compound	space group	case	experimental value	functional	remark	result
monoclinic zinc tungsten oxide	-	-	refractive index = 2.19 (single crystal, at 633 nm)	PBE0	of the electrons alone, at long wavelengths	index of refraction 2.10; double refraction 0.140
Al₂CuAgIr₂	#99	-	-	PET-OMat-S (machine-learned potential)	-	Voigt–Reuss–Hill shear modulus 56.65 GPa; aggregate Young's modulus Y (VRH) 151.3 GPa; C11 236.0 GPa; C12 117.4 GPa; C13 135.1 GPa; C33 157.7 GPa
InHF	C2/m	-	-	r2SCAN+rVV10	-	electron occupation of the 5s subshell per indium atom 1.4; normalized first moment of the occupied In 5s projected density of states about EF -4.40 eV; electron occupation of the 5p subshell per indium atom 1.0; normalized first moment of the occupied In 5p projected density of states about EF -4.50 eV; electron occupation of the 1s subshell per hydrogen atom 1.0; normalized first moment of the occupied H 1s projected density of states about EF -7.54 eV
ZnScSb₂	#8	-	-	DFT (r2SCAN)	-	elastic modulus c44 36.7 GPa; elastic modulus c55 29.1 GPa; elastic modulus c66 11.9 GPa; elastic modulus c15 -9.7 GPa; elastic modulus c25 5.3 GPa; elastic modulus c35 -0.7 GPa
Nd₅B₄C₄Se₂S₃	#64	-	-	r2SCAN+rVV10	-	ΔEf -1.31 eV atom⁻¹
SnNaRbTe₅	#140	-	-	hybrid DFT (HSE06)	-	theoretical minimum direct energy gap 0.95 eV
IrNi₆Mo₂	#69	-	-	DFT (r2SCAN)	-	imaginary dielectric function ε2 (interband only) at 3 eV 22; imaginary dielectric function ε2 (interband only) at 5 eV 8.0
gadolinium disilicate (Gd₂Si₂O₇)	#12	-	-	DFT (r2SCAN)	-	relative change in magnetic moment per unit volumetric strain, (dM/M)/(dV/V) 0.01; bulk modulus B 137 GPa
WMgLaNaO₆	#12	-	-	DFT (r2SCAN)	-	me* along b 1.1 m0; electron effective mass along the a axis 1.2 m0
NiPdAu2Bi6	P21/c	-	-	r2SCAN+rVV10	-	principal component of the electric field gradient at the nickel site 1.11 ×10²¹ V/m²; ηQ(Ni) 0.64; modulus of the nickel nuclear quadrupole coupling e²Qq/h 4.33 MHz; highest ν_NQR(Ni) 2.31 MHz; principal component of the electric field gradient at the palladium site -2.93 ×10²¹ V/m²; ηQ(Pd) 0.43
HgLiCsS₂	#67	N on the S site	-	r2SCAN+rVV10 with HSE06 band edges	-	(+/2+) level relative to the valence band maximum 0.23 eV; (+/2+) level's depth below the conduction band minimum 3.26 eV; (0/+) level relative to the valence band maximum 1.58 eV; (0/+) level's depth below the conduction band minimum 1.91 eV; (-/0) level relative to the valence band maximum 2.06 eV; (-/0) level's depth below the conduction band minimum 1.44 eV
MoZr₃N₆	#33	-	-	DFT (r2SCAN)	-	density 5.64 g/cm³; energy above the convex hull of competing phases 111 meV per atom; cohesive energy (E_coh) 6.43 eV atom⁻¹
strontium cobalt vanadate (SrCo₂V₂O₈)	#110	-	-	r2SCAN+U	-	V/N 12.2 Å³/atom
Cu₅Au₃	#65	P = 6 GPa	-	EAM (force field)	-	lowest zone-center optical phonon frequency (negative if imaginary) 55.84 cm⁻¹
Pt₂ZrY₂	#127	-	-	DFT (r2SCAN)	-	Fermi-level DOS projected onto Y 4d orbitals (per eV per Y atom) 0.94; Fermi-level DOS projected onto Zr 4d orbitals (per eV per Zr atom) 1.59; Fermi-level DOS projected onto Pt 5d orbitals (per eV per Pt atom) 0.21
Mg₃Mo₂O₁₀H₂	#14	-	-	DFT (r2SCAN)	-	effective electron mass at 19° to the ab-plane normal 8.0 m0; electron effective mass me* at 19° from a 17 m0; me* along b 27 m0
Sc4PdPt2	R-3m	(01-12) surface, ending in 2 Sc over 2 Pt	-	DFT (r2SCAN)	-	work function φ 2.80 eV
LaPd2Al	P63/mmc	-	-	DFT (r2SCAN)	-	bulk resistivity at room temperature 19.9 uOhm cm
Au(001) deposited on LaAlO₃(101̄0)	-	-	-	r2SCAN+rVV10	-	equilibrium interfacial distance d0 1.99 Å
Mo2P3	P-6m2	+2.25% biaxial strain in the (0001) plane	-	DFT (r2SCAN)	without LO-TO splitting	highest-frequency Γ mode without LO–TO splitting 556 cm⁻¹
ordered Mg₀.₅Zn₀.₅O	#122	-	-	DFT (r2SCAN)	-	electron effective mass in the ab plane 0.31 m0; electron mass parallel to the c-axis 0.31 m0
Rb2HfF6	P-3m1	(10-10) surface, ending in Rb over F, from the bulk band edges	-	DFT (r2SCAN)	-	surface electron affinity -0.28 eV
InZnHf₂	#123	-	-	rev-vdW-DF2	-	electronic DOS in a window of about ±0.2 eV centered on the Fermi energy 0.820 states/eV per atom; mean carrier speed at the Fermi energy 3.263 10⁵ m/s
ordered Sc₀.₅In₀.₅N	#166	-	-	DFT (r2SCAN)	-	V/N 12.1 Å³/atom
CdEuB₅O₁₀	#14	-	-	DFT (r2SCAN)	-	vib. free energy (50 K) 112 meV per atom; vib. free energy (100 K) 111 meV per atom; vib. free energy (200 K) 105 meV per atom; vib. free energy (298 K) 95 meV per atom; vib. free energy (600 K) 35 meV per atom; vib. free energy (1000 K) -93 meV per atom
Cu₃AsS₄	#215	-	-	SOGGA	-	lowest zone-center optical phonon frequency (negative if imaginary) 81.22 cm⁻¹
Ga₃ZnLa	#107	-	-	DFT (r2SCAN)	-	electronic DOS in a window of about ±0.2 eV centered on the Fermi energy 0.233 states/eV per atom; orientationally averaged unscreened plasma frequency 4.168 eV; Drude plasma frequency for light polarized in the basal plane 4.687 eV; product of resistivity and electron mean free path, averaged over directions 23.58 10⁻¹⁶ Ω m²; ρ0λ within the basal plane 19.75 10⁻¹⁶ Ω m²; out-of-plane (c-axis) ρλ product 38.51 10⁻¹⁶ Ω m²
mullite-type Ga₄Bi₂O₉	-	(Bi_Ga + Ga_Bi) defect complex, charge: 0	-	DFT (r2SCAN)	-	site-exchange energy for two neighboring atoms 2.18 eV
Ag2HgGeTe3S	Cm	electrons	-	r2SCAN+SOC	The undoped crystal's own electrons and holes change the coefficient by 10 μV/K or more up to 10¹⁸ per cm³ at 600 K and up to 10¹⁹ at 900 K, and the second set's often at heavier doping and lower temperature too. Those values hang on the gap, and on giving electrons and holes the same relaxation time. r2SCAN usually makes a gap too narrow. HSE06 gives these bands a gap of 0.62 eV	Seebeck coefficient (1e+18 cm⁻³ doping, 600 K) -254 μV/K; Seebeck coefficient (1e+19 cm⁻³ doping, 600 K) -269 μV/K; Seebeck coefficient (1e+20 cm⁻³ doping, 600 K) -138 μV/K
C₆H₁₂N₄O₈Sn	#2	-	-	DFT (PBEsol)	doubtful: it includes the strain energy of another functional's geometry	ΔEf -0.34 eV atom⁻¹
scheelite erbium vanadate	-	-	-	DFT (r2SCAN)	4f levels left out	theoretical minimum direct energy gap 3.05 eV
PtNiTi₂	#59	-	-	DFT (r2SCAN)	-	reflectivity (450 nm) 53 %; reflectivity (550 nm) 51 %; reflectivity (633 nm) 55 %; reflectivity (650 nm) 55 %